Computed values

Within Stillinger-Weber (force field), S3Se4Zn7 in Imm2 is found to have a θ_D^el of 299.0 K.